Computed values

GeSi7 (R-3m) / G0W0 with spin-orbit coupling / computed band gap 1.23 eV
gallium nitride, complex formed by Li at an interstitial site and a Be atom occupying a Ga lattice site (Li_i–Be_Ga) / HSE06 hybrid DFT / net spin moment (charge 0) 0 μB
strontium nitrate (Pa-3), Y atom occupying a Sr lattice site (YSr) / r2SCAN with HSE06 band edges / zero phonon line (hole capture at charge 0) 4.22 eV / relaxation energy (hole capture at charge 0) 2.24 eV / mean phonon energy (hole capture at charge 0) 80 meV / classical barrier to nonradiative capture (hole capture at charge 0) 0.44 eV / emission peak if radiative (hole capture at charge 0) 1.98 eV / emission width at 300 K (hole capture at charge 0) 1.04 eV
ordered Ba0.5Sr0.5O2 (Cmmm), biaxial ε∥ = -1%, (100) plane / r2SCAN meta-GGA / lowest optical phonon at the zone centre (negative if imaginary) -107.7 cm⁻¹ / mean electronic relative permittivity 3.258 / long-wavelength refractive index (mean over directions) 1.805
Pt2Ni3La (P6/mmm) / r2SCAN meta-GGA / colour CIELAB (L*) 82 / colour CIELAB (a*) 1 / colour CIELAB (b*) 4 / colour CIELAB (C*) 4
BaMgMnF7 (P21/c), (10-3) surface, ending in half a plane of BaMgMnF7 over BaMgMnF7 and BaMgMnF7 / r2SCAN+U / surface energy 0.60 J/m2
BiZrHf2 (P4/mmm) / r2SCAN meta-GGA / unscreened plasma energy of free electrons 3.51 eV / least unscreened plasma energy over polarisations 3.37 eV / lowest plasmon 17.16 eV / sunlight absorbed by an opaque piece 48 % / daylight through a 10 nm film 20 % / width of hyperbolic range 0.00 eV
zinc-blende ZnS (F-43m) / HSE06 hybrid DFT / lattice thermal conductivity in its best direction at 300 K by the Boltzmann equation in HSE06 35.43 W/(m K)
PdTl2O2 (Cmc21) / r2SCAN meta-GGA / lowest optical phonon at the zone centre (negative if imaginary) 10.91 cm⁻¹
Na2H2ClF3 (Pm), biaxial ε∥ = +1.5%, (001) plane / sX-LDA / computed smallest direct gap 5.546 eV
PdGeTe (P213) / r2SCAN meta-GGA / computed band gap 0.00 eV
TiO5Se (C2/c) / r2SCAN meta-GGA / elastic constant (C46) 24.3 GPa
vanadium dioxide (P-1), T = 300 K / r2SCAN+U / lattice thermal conductivity within one 100 nm grain (a) 3.0 W/(m K) / lattice thermal conductivity within one 100 nm grain (b) 4.1 W/(m K) / lattice thermal conductivity within one 100 nm grain (c) 3.5 W/(m K)
Pt2LaSrAs2 (P-3m1) / PET-OMat-S (machine-learned potential) / energy of formation -1.17 eV/atom
bismuth oxysulfide (Pnnm), pressure: 4 GPa / AM05 / volume 16.7 Å³/atom
KAlS2 (R-3m) / DFT-LDA / mean electron mass 0.39 m_e